First-principles data

[r2SCAN+rVV10] La3N2Br3 (space group Cmcm, #63): unit cell volume (Z = 4) = 784.0 Å³, volume per atom = 24.50 Å³
[DFT (PBEsol)] MnIr5 (space group P2/m, #10) (remark: doubtful: it relaxed to a cell whose proportions differ from the given one's by over 8%): unit cell volume (6 atoms) = 81.75 Å³
[GFN1-xTB (tight binding)] B4N3As (space group Pmm2, #25) (remark: doubtful: it relaxed to a cell whose proportions differ from the given one's by over 8%): unit cell volume = 82.35 Å³, number of atoms in the cell = 8
[r2SCAN meta-GGA] La2FeZnO6 (space group R-3, #148): unit cell volume (hexagonal axes) = 358.1 Å³, number of atoms in the cell = 30, volume per atom = 11.94 Å³
[r2SCAN meta-GGA] La16Au24Al7Pb (space group Fmm2, #42): unit cell volume = 4675 Å³, number of formula units Z = 4
[r2SCAN+rVV10] Cu2AgP2 (space group P1, #1): unit cell volume (80 atoms) = 1226 Å³, volume per atom = 15.33 Å³
[DFT (PBE)] TiNbN2 (space group R-3m): unit cell volume (hexagonal axes) = 122.3 Å³, number of atoms in the cell = 12
[DFT-LDA] CaHfCl6 (space group R-3): unit cell volume (hexagonal axes) = 572.1 Å³, number of formula units Z = 3